First-principles data

With DFT (r2SCAN), we obtain for Nb4TiN5 (#38) a unit cell volume of 212.5 Å³, a number of atoms in the cell of 20 and a volume per atom of 10.62 Å³. Calculations on CaSrHf2O6 (P4/mmm) with DFT (PBEsol) yield a unit cell volume (10 atoms) of 137.7 Å³. Calculations on SrMgP2O7 (#5) with SevenNet-0+D3(BJ) (machine-learned potential) yield a unit cell volume of 269.9 Å³ and a number of formula units Z of 2. With SevenNet-l3i5 (machine-learned potential), we obtain for AgBS2 (#122) a unit cell volume of 261.7 Å³ and a number of atoms in the cell of 16.